Calculated properties

Ni2NbSn (#225); r²SCAN+rVV10; cell volume (16 atoms): 230.2 Å³
rock-salt yttrium monosulphide; PET-OMAD-S (machine-learned potential); conventional cell volume (8 atoms): 162.6 Å³; volume per atom: 20.32 Å³
BaSrMnZn2As2O2 (I4mm); SevenNet-0 (machine-learned potential); unit cell volume (Z = 2): 348.2 Å³
corundum-type diindium trioxide; DFT-PBE; unit cell volume (hexagonal axes): 406.0 Å³; number of atoms in the cell: 30; volume per atom: 13.53 Å³
Ga2Al2PBi3 (#160); DFT (LDA); volume of the conventional unit cell (hexagonal axes, Z = 3): 668.4 Å³; volume per atom: 27.85 Å³
C40 TaSi2 (P6422); DFT-r2SCAN; unit cell volume (9 atoms): 129.6 Å³
Mn7S2Te5 (#160); DFT-r2SCAN; conventional cell volume (hexagonal axes): 1232 Å³; number of atoms in the cell: 42; volume per atom: 29.34 Å³
K9Pb (P4/nmm); DFT-r2SCAN; conventional cell volume (Z = 2): 1407 Å³
wurtzite aluminium antimonide; r²SCAN+D3(BJ); unit cell volume: 115.8 Å³; number of atoms in the cell: 4; volume per atom: 28.95 Å³
Mo2Au2CO2 (#166); DFT-PBEsol; cell volume V (hexagonal axes): 543.1 Å³; number of atoms in the cell: 42; volume per atom: 12.93 Å³
Ga5P2AsSb2 (Imm2); DFT-r2SCAN; conventional cell volume: 479.6 Å³; number of atoms in the cell: 20
Rb3SiTe4 (#63); r²SCAN+rVV10; unit-cell volume (32 atoms): 1355 Å³
fluorite-type radium difluoride; PET-MAD-S 1.6+D3(BJ) (machine-learned potential); unit cell volume (Z = 4): 267.8 Å³
ScZrSi2Sb2 (#99); r²SCAN+SOC; unit-cell volume (Z = 1): 123.2 Å³
Ti5Cu3 (#123); DFT-HSE06; unit cell volume: 120.6 Å³; number of formula units Z: 1
PbGe3 (P-4m2); r²SCAN+rVV10; volume of the conventional unit cell: 107.0 Å³; number of formula units Z: 1
CoPt2Ni3Si6 (#99); SG4; unit-cell volume (Z = 1): 148.1 Å³
CdZn2S2Se (R3m); DFT (LDA); unit cell volume (hexagonal axes, 18 atoms): 388.2 Å³
BaHfAs2O8 (P-3); DFT (LDA); unit-cell volume (12 atoms): 177.3 Å³
Ca3La2Pt2 (C2/m); DFT-r2SCAN; unit cell volume: 434.6 Å³; number of formula units Z: 2
Si(PO4)(OH) (#15); r²SCAN+rVV10; unit-cell volume (32 atoms): 289.0 Å³; volume per atom: 9.030 Å³
V5Se2S2 (#12); DFT-r2SCAN; unit cell volume: 267.8 Å³; number of formula units Z: 2
Co3B (Cmcm); DFT-r2SCAN; unit-cell volume (16 atoms): 146.9 Å³; volume per atom: 9.180 Å³
Sr6SiGeO2 (#123); SevenNet-l3i5 (machine-learned potential); unit-cell volume: 262.4 Å³; number of atoms in the cell: 10